{"compound": "ordered Hf0.5Zr0.5Ni2Si2", "space_group": "Cmmm", "method": "SCAN", "remark": "doubtful: it includes the strain energy of another functional's geometry", "ΔEf [eV/atom]": -0.8}